[GGA-PBEsol] Al2Zn2Sr in I4/mmm: cell volume V (Z = 2) = 199.4 Å³
[RPBE] cubic BiRb3 in Fm-3m: unit cell volume = 817.6 Å³, number of formula units Z = 4, volume per atom = 51.10 Å³
[GGA-PBEsol] BiNiSr2O6 in I4/mmm: unit cell volume = 254.0 Å³, number of atoms in the cell = 20, volume per atom = 12.70 Å³
[GGA-PBEsol] ScInSe2 in P4/mmm: cell volume V (4 atoms) = 90.93 Å³
[GFN1-xTB (tight binding)] bcc Sn in Im-3m: volume of the conventional unit cell (2 atoms) = 39.35 Å³, volume per atom = 19.68 Å³
[r2SCAN meta-GGA] RbAm2F8 in C2/m: unit cell volume = 343.4 Å³, number of atoms in the cell = 22
[HSE06 hybrid DFT] Mo8O21 in C2: volume of the unit cell = 865.9 Å³, number of formula units Z = 2, volume per atom = 14.93 Å³
[PET-OMat-S (machine-learned potential)] RuCo2PdGe2 in P-6m2: volume of the conventional unit cell (Z = 1) = 80.34 Å³
[GGA-PBEsol] ferroelectric NbLiO3 in R3c: cell volume (hexagonal axes) = 317.9 Å³, number of atoms in the cell = 30
[PET-OMAD-S (machine-learned potential)] Cu6TaTi in Pmm2: unit-cell volume = 101.3 Å³, number of atoms in the cell = 8
[PET-OMat-S (machine-learned potential)] Ca2Pd in P-62m: conventional cell volume = 247.7 Å³, number of formula units Z = 3, volume per atom = 27.53 Å³
[r2SCAN meta-GGA] Ta2Sr4O9 in P321: volume of the unit cell = 224.8 Å³, number of formula units Z = 1
[SevenNet-l3i5 (machine-learned potential)] Al3CoPt2 in P4/mmm: unit cell volume = 81.96 Å³, number of formula units Z = 1
[GGA-PBEsol] SnGaInCdAs4 in I-4: cell volume (Z = 2) = 425.2 Å³, volume per atom = 26.58 Å³
[DFT-LDA] Ga2Co in P4/mmm: unit cell volume = 42.15 Å³, number of atoms in the cell = 3
[r²SCAN+D3(BJ)] Sn3CdO4 in I4mm: unit cell volume (16 atoms) = 264.1 Å³
[r²SCAN+U] SnMnLiO4 in Imma: volume of the conventional unit cell (28 atoms) = 324.0 Å³
[r2SCAN meta-GGA] Sn2In4Cd2Mn in C2/m: conventional cell volume (Z = 2) = 458.8 Å³
[DFT-LDA] PbHfCSn in P3m1: cell volume V (Z = 3) = 260.6 Å³, volume per atom = 21.72 Å³
[r²SCAN+rVV10] AgKI2 in Cmc21: unit cell volume = 590.6 Å³, number of formula units Z = 4
[GGA-PBEsol] Au3NO3Se in R3c: unit cell volume (hexagonal axes, Z = 6) = 743.8 Å³
[PET-OMAD-S (machine-learned potential)] AlAg4 in I4/m: cell volume V (Z = 2) = 162.4 Å³
[GGA-PBEsol] Cs2Sc2Bi2S in I4/mmm: unit cell volume = 476.6 Å³, number of formula units Z = 2
[r²SCANh] MnSbF8 in C2: volume of the conventional unit cell = 262.6 Å³, number of atoms in the cell = 20
[TM] Sr4SSe3 in P4/mmm: cell volume = 236.7 Å³, number of formula units Z = 1, volume per atom = 29.59 Å³
[r2SCAN meta-GGA] NbLa3O7 in Cmcm: volume of the conventional unit cell (44 atoms) = 658.9 Å³, volume per atom = 14.97 Å³
[r2SCAN meta-GGA] AgMg6Sc in P4/mmm: volume of the unit cell (Z = 1) = 170.1 Å³
[r2SCAN meta-GGA] TiRuRhIn in F-43m: volume of the conventional unit cell = 245.8 Å³, number of atoms in the cell = 16, volume per atom = 15.36 Å³
[r²SCAN+U] V6Mn5Mg4O24 in I-4: conventional cell volume (78 atoms) = 924.3 Å³, volume per atom = 11.85 Å³
[GGA-PBEsol] CuTa3 in Cmmm: unit-cell volume = 129.7 Å³, number of formula units Z = 2
[r²SCAN+D3(BJ)] C10H6As4S4 in Fmmm: conventional cell volume (Z = 4) = 1579 Å³
[DFT-LDA] Rb2LiAlF6 in P-3m1: cell volume (Z = 1) = 134.1 Å³, volume per atom = 13.41 Å³